DFT results

Formula; Space group; Theory; E_f [eV per atom]
La2Pd6In; P-3m1; SOGGA; -0.70
BaCa2(AsO4)2; R-3; HSE06; -2.34
OsRuFe₂P₈; C2/m; RPA@r²SCAN; -0.53
W3Co2Al3; P-62m; optB88-vdW; -0.02
BaLa2Co3O9; Cm; r²SCAN+U; -2.30
Cu₂ZnSiSeS₃; Cm; r²SCAN+rVV10; -0.62
Y₂Cu₂Sn₃; Cmcm; r²SCAN; -0.54
Na3Mn2SbO6; C2/m; r²SCAN+U; -1.97
SrCaLa₂Rh; P4/mmm; PBEsol; -0.25
Mo3RhB3; Cmcm; r²SCAN; -0.45
CsIBr6; C2/m; PBEsol; -0.70
FeIn₂O₄(OH); P3m1; r²SCAN+rVV10; -1.70